Simulation summary

rhombohedral BiScSe₃ in R3m, no. 160; HSE06 with spin–orbit coupling; undoped Seebeck coefficient (a, 300 K): -230 μV/K; undoped Seebeck coefficient (a, 900 K): -63 μV/K; undoped Seebeck coefficient (c, 300 K): 509 μV/K; undoped Seebeck coefficient (c, 600 K): 391 μV/K; undoped Seebeck coefficient (c, 900 K): 355 μV/K
monoclinic InSiTe₃ in C2/m, no. 12; HSE06 with spin–orbit coupling; undoped Seebeck coefficient (best conducting, 600 K): 49 μV/K; undoped Seebeck coefficient (best conducting, 900 K): -83 μV/K; undoped Seebeck coefficient (second, 600 K): 388 μV/K; undoped Seebeck coefficient (second, 900 K): 152 μV/K; undoped Seebeck coefficient (third, 600 K): -549 μV/K; undoped Seebeck coefficient (third, 900 K): -363 μV/K
SrSnS2 in P21/c; HSE06 with spin–orbit coupling; undoped Seebeck coefficient (best conducting, 900 K): -386 μV/K; undoped Seebeck coefficient (second, 900 K): 248 μV/K; undoped Seebeck coefficient (third, 900 K): 482 μV/K
hexagonal CaAs in P6̄2m, no. 189; r2SCAN with spin–orbit coupling (remark: The undoped crystal's own electrons and holes change the coefficient by 10 μV/K or more up to 10¹⁹ per cm³ at 300 K, up to 10²⁰ at 600 K and up to 10²⁰ at 900 K, and the second set's often at heavier doping and lower temperature too. Those values, of which some even have their sign reversed, hang on the gap, and on giving electrons and holes the same relaxation time. r2SCAN can close a real gap. HSE06 gives these bands a gap of 0.27 eV); undoped Seebeck coefficient (a, 300 K): 137 μV/K; undoped Seebeck coefficient (a, 600 K): 165 μV/K; undoped Seebeck coefficient (a, 900 K): 188 μV/K; undoped Seebeck coefficient (c, 300 K): -203 μV/K; undoped Seebeck coefficient (c, 600 K): -212 μV/K; undoped Seebeck coefficient (c, 900 K): -210 μV/K
orthorhombic Ba₅P₄ in Cmce, no. 64; HSE06 with spin–orbit coupling; undoped Seebeck coefficient (a, 900 K): 88 μV/K; undoped Seebeck coefficient (b, 900 K): 271 μV/K; undoped Seebeck coefficient (c, 900 K): 525 μV/K
triclinic MgNb₄O₁₀ in P1, no. 1; HSE06 with spin–orbit coupling; undoped Seebeck coefficient (best conducting, 600 K): -308 μV/K; undoped Seebeck coefficient (best conducting, 900 K): -681 μV/K; undoped Seebeck coefficient (second, 600 K): -852 μV/K; undoped Seebeck coefficient (second, 900 K): -180 μV/K; undoped Seebeck coefficient (third, 900 K): -116 μV/K
monoclinic Ba₂CaGa₂As₄ in C2/m, no. 12; HSE06 with spin–orbit coupling; undoped Seebeck coefficient (best conducting, 300 K): -881 μV/K; undoped Seebeck coefficient (best conducting, 600 K): -480 μV/K; undoped Seebeck coefficient (best conducting, 900 K): -341 μV/K; undoped Seebeck coefficient (second, 300 K): 493 μV/K; undoped Seebeck coefficient (second, 600 K): 415 μV/K; undoped Seebeck coefficient (second, 900 K): 370 μV/K
orthorhombic BaPdAs₂ in Cmcm, no. 63; r2SCAN with spin–orbit coupling (remark: The undoped crystal's own electrons and holes change the coefficient by 10 μV/K or more up to 10²¹ per cm³ at 300 K, up to 10²¹ at 600 K and up to 10²¹ at 900 K, and the second set's often at heavier doping and lower temperature too. Those values, of which some even have their sign reversed, hang on the overlap, and on giving electrons and holes the same relaxation time. r2SCAN can close a real gap); undoped Seebeck coefficient (a, 300 K): 19 μV/K; undoped Seebeck coefficient (a, 600 K): 24 μV/K; undoped Seebeck coefficient (a, 900 K): 19 μV/K; undoped Seebeck coefficient (b, 600 K): -11 μV/K; undoped Seebeck coefficient (b, 900 K): -11 μV/K
epsilon-InSe; r2SCAN with spin–orbit coupling (remark: The undoped crystal's own electrons and holes change the coefficient by 10 μV/K or more up to 10¹⁸ per cm³ at 900 K, and the second set's often at heavier doping and lower temperature too. Those values hang on the gap, and on giving electrons and holes the same relaxation time. r2SCAN usually makes a gap too narrow. HSE06 gives these bands a gap of 1.13 eV); undoped Seebeck coefficient (a, 600 K): -611 μV/K; undoped Seebeck coefficient (a, 900 K): -418 μV/K; undoped Seebeck coefficient (c, 600 K): -18 μV/K
tetragonal ZrOS; HSE06 with spin–orbit coupling; undoped Seebeck coefficient (a, 900 K): -246 μV/K; undoped Seebeck coefficient (c, 900 K): -247 μV/K
tetragonal ordered CdSn₀.₅Ge₀.₅P₂ in I4̄, no. 82; HSE06 with spin–orbit coupling; undoped Seebeck coefficient (a, 900 K): -488 μV/K; undoped Seebeck coefficient (c, 900 K): -468 μV/K
tetragonal TbRuAsO in P4/nmm, no. 129; r2SCAN with spin–orbit coupling (remark: The undoped crystal's own electrons and holes change the coefficient by 10 μV/K or more up to 10²¹ per cm³ at 300 K, up to 10²¹ at 600 K and up to 10²¹ at 900 K, and the second set's often at heavier doping and lower temperature too. Those values hang on the overlap, and on giving electrons and holes the same relaxation time. r2SCAN can close a real gap. In the DFT code and without spin-orbit coupling, HSE06 gives these bands no gap); undoped Seebeck coefficient (300 K): 6 μV/K; undoped Seebeck coefficient (600 K): 9 μV/K; undoped Seebeck coefficient (900 K): 10 μV/K
BaGaAsO in P63mc; HSE06 with spin–orbit coupling; undoped Seebeck coefficient (900 K): -642 μV/K
orthorhombic Ga₂Te₃ in Imm2, no. 44; r2SCAN with spin–orbit coupling (remark: The undoped crystal's own electrons and holes change the coefficient by 10 μV/K or more up to 10¹⁸ per cm³ at 600 K and up to 10¹⁹ at 900 K, and the second set's often at heavier doping and lower temperature too. Those values, of which some even have their sign reversed, hang on the gap, and on giving electrons and holes the same relaxation time. r2SCAN usually makes a gap too narrow. HSE06 gives these bands a gap of 0.92 eV); undoped Seebeck coefficient (a, 300 K): -16 μV/K; undoped Seebeck coefficient (a, 600 K): -12 μV/K; undoped Seebeck coefficient (a, 900 K): -6 μV/K; undoped Seebeck coefficient (b, 300 K): -980 μV/K; undoped Seebeck coefficient (b, 600 K): -632 μV/K; undoped Seebeck coefficient (b, 900 K): -517 μV/K
orthorhombic GaSbS₃ in Pnma, no. 62; r2SCAN with spin–orbit coupling; undoped Seebeck coefficient (a, 900 K): -662 μV/K; undoped Seebeck coefficient (b, 900 K): -73 μV/K; undoped Seebeck coefficient (c, 900 K): -750 μV/K
ZrTe in P-6m2; r2SCAN with spin–orbit coupling (remark: The undoped crystal's own electrons and holes change the coefficient by 10 μV/K or more up to 10²⁰ per cm³ at 300 K, up to 10²⁰ at 600 K and up to 10²¹ at 900 K, and the second set's often at heavier doping and lower temperature too. Those values hang on the overlap, and on giving electrons and holes the same relaxation time. r2SCAN can close a real gap. HSE06 gives these bands no gap); undoped Seebeck coefficient (a, 300 K): 29 μV/K; undoped Seebeck coefficient (a, 600 K): 41 μV/K; undoped Seebeck coefficient (a, 900 K): 34 μV/K; undoped Seebeck coefficient (c, 300 K): 49 μV/K; undoped Seebeck coefficient (c, 600 K): 43 μV/K; undoped Seebeck coefficient (c, 900 K): 12 μV/K
In2Te3 in Imm2; r2SCAN with spin–orbit coupling (remark: The undoped crystal's own electrons and holes change the coefficient by 10 μV/K or more up to 10¹⁸ per cm³ at 600 K and up to 10¹⁹ at 900 K, and the second set's often at heavier doping and lower temperature too. Those values, of which some even have their sign reversed, hang on the gap, and on giving electrons and holes the same relaxation time. r2SCAN usually makes a gap too narrow. HSE06 gives these bands a gap of 0.86 eV); undoped Seebeck coefficient (c, 300 K): -705 μV/K; undoped Seebeck coefficient (c, 600 K): -402 μV/K; undoped Seebeck coefficient (c, 900 K): -328 μV/K
cubic TbAs in Fm3̄m, no. 225; HSE; undoped Seebeck coefficient (300 K): -6 μV/K; undoped Seebeck coefficient (600 K): -10 μV/K; undoped Seebeck coefficient (900 K): -13 μV/K
monoclinic BaAsSe₂ in C2, no. 5; r2SCAN with spin–orbit coupling; undoped Seebeck coefficient (best conducting, 900 K): -374 μV/K; undoped Seebeck coefficient (second, 900 K): -688 μV/K; undoped Seebeck coefficient (third, 900 K): -142 μV/K
tetragonal AgGa₅Se₄S₄ in P4̄2m, no. 111; r2SCAN with spin–orbit coupling (remark: The undoped crystal's own electrons and holes change the coefficient by 10 μV/K or more up to 10¹⁸ per cm³ at 900 K, and the second set's often at heavier doping and lower temperature too. Those values hang on the gap, and on giving electrons and holes the same relaxation time. r2SCAN usually makes a gap too narrow. HSE06 gives these bands a gap of 1.49 eV); undoped Seebeck coefficient (600 K): -437 μV/K; undoped Seebeck coefficient (900 K): -288 μV/K
orthorhombic La₂SnS₅ in Pbam, no. 55; HSE06 with spin–orbit coupling; undoped Seebeck coefficient (c, 300 K): -439 μV/K; undoped Seebeck coefficient (c, 600 K): -235 μV/K; undoped Seebeck coefficient (c, 900 K): -182 μV/K
monoclinic YSbSe₃ in P2₁/m, no. 11; r2SCAN with spin–orbit coupling (remark: The undoped crystal's own electrons and holes change the coefficient by 10 μV/K or more up to 10¹⁸ per cm³ at 900 K, and the second set's often at heavier doping and lower temperature too. Those values hang on the gap, and on giving electrons and holes the same relaxation time. r2SCAN usually makes a gap too narrow. HSE06 gives these bands a gap of 1.27 eV); undoped Seebeck coefficient (600 K): -150 μV/K; undoped Seebeck coefficient (900 K): -142 μV/K
trigonal Ge₂Sb₂Te₅; HSE06 with spin–orbit coupling; undoped Seebeck coefficient (a, 300 K): 129 μV/K; undoped Seebeck coefficient (c, 600 K): 298 μV/K
Th3P4 in I-43d; HSE06 with spin–orbit coupling; undoped Seebeck coefficient (300 K): -226 μV/K; undoped Seebeck coefficient (600 K): -146 μV/K; undoped Seebeck coefficient (900 K): -104 μV/K